Simulation summary

## Al₂YIn₂N₅ [No. 119]
PET-OMAD-S (machine-learned potential) results
cell volume (Z = 2): 274.4 Å³
volume per atom: 13.72 Å³

## CdZnAl2In2O8 [Cm]
SevenNet-l3i5 (machine-learned potential) results
cell volume (28 atoms): 341.6 Å³

## ZnCd₂SnSe₄ [No. 1]
HSE06 results
cell volume: 443.8 Å³
number of atoms in the cell: 16
volume per atom: 27.74 Å³

## PdZn₂Rb₃F₉ [No. 164]
r2SCAN results
cell volume: 218.1 Å³
number of atoms in the cell: 15

## HfRu3B [Pm-3m]
HSE06 results
cell volume: 67.64 Å³
number of atoms in the cell: 5

## Al₂GaMn [No. 139]
r2SCAN results
cell volume: 117.1 Å³
number of formula units Z: 2

## OsReB₆ [No. 44]
PBE results
cell volume: 134.9 Å³
number of formula units Z: 2
volume per atom: 8.430 Å³

## ZrPbO₃ [No. 129]
HSE06 results
cell volume: 150.6 Å³
number of atoms in the cell: 10